Computed values

compound & space group & theory & result \\
\hline
SrPdAuAg & I4̄m2, #119 & r2SCAN & cell volume V 165.2 Å³; number of atoms in the cell 8 \\
Sn₂Si₃Ge₅ & I4̄m2, #119 & PBEsol & cell volume V 478.5 Å³; number of atoms in the cell 20; volume per atom 23.92 Å³ \\